First-principles data

AuAlS2 (space group C2/c) by r²SCAN => Au 5d PDOS per atom integrated over occupied states 9.6, mean energy of the filled gold 5d states measured from the valence band edge -3.43 eV, Al 3p PDOS per atom integrated over occupied states 1.7, S 3p PDOS per atom integrated over occupied states 4.7, mean energy of the filled sulfur 3p states measured from the valence band edge -3.88 eV
Ga3Pt4RhLa2 (space group P-4m2, #115) by r²SCAN => Pt 5d PDOS per atom integrated over occupied states 8.9, band center ε_5d − EF of occupied Pt states -3.69 eV, Ga 4s PDOS per atom integrated over occupied states 1.2, band center ε_4s − EF of occupied Ga states -7.02 eV, Ga 4p PDOS per atom integrated over occupied states 2.1, band center ε_4p − EF of occupied Ga states -3.44 eV
Pt5LaCaGe2 (space group P4/mmm, #123) by r²SCAN => La 5d PDOS per atom integrated over occupied states 2.3, band center ε_5d − EF of occupied La states -3.62 eV, La 4f PDOS per atom integrated over occupied states 0.3, band center ε_4f − EF of occupied La states -2.96 eV, Pt 5d PDOS per atom integrated over occupied states 9.0, band center ε_5d − EF of occupied Pt states -3.47 eV
UAcBa2O6 (space group P21/c, #14) by r2SCAN+U => Ba 5p PDOS per atom integrated over occupied states 5.9, mean energy of the filled barium 5p states measured from the valence band edge -12.08 eV, Ac 6d PDOS per atom integrated over occupied states 1.1, mean energy of the filled actinium 6d states measured from the valence band edge -3.22 eV, Ac 5f PDOS per atom integrated over occupied states 0.5, mean energy of the filled actinium 5f states measured from the valence band edge -2.60 eV